{"compound": "La3YNi14", "space_group": "R3m", "method": "DFT (PBEsol)", "unit cell volume (hexagonal axes, 54 atoms) [Å³]": 763.8}
{"compound": "BI₂Sc₂", "space_group": "R3̄m", "method": "optB86b-vdW", "unit cell volume (hexagonal axes) [Å³]": 363.2, "number of atoms in the cell": 15}
{"compound": "Cu-Fe-Co compound Cu₈FeCo", "space_group": "Cmmm", "method": "DFT (PBEsol)", "unit cell volume [Å³]": 225.0, "number of formula units Z": 2}
{"compound": "Sc-Pd-Sn compound Sc₆Pd₁₆Sn₇", "space_group": "Fm3̄m", "method": "DFT (r2SCAN)", "unit cell volume (116 atoms) [Å³]": 2118, "volume per atom [Å³]": 18.26}
{"compound": "CuPdO3", "space_group": "Cmc21", "method": "DFT (r2SCAN)", "unit cell volume (20 atoms) [Å³]": 208.4}
{"compound": "As₄Ba₄Ca₁₀Cs₅Sn₅", "space_group": "P4mm", "method": "r2SCAN+rVV10", "unit cell volume [Å³]": 1089, "number of atoms in the cell": 28}
{"compound": "Cu-Mg compound Cu₅Mg", "space_group": "R32", "method": "DFT (PBEsol)", "unit cell volume (hexagonal axes) [Å³]": 220.5, "number of atoms in the cell": 18}
{"compound": "Li7Fe9O16", "space_group": "P1", "method": "r2SCAN+U", "unit cell volume [Å³]": 359.4, "number of formula units Z": 1}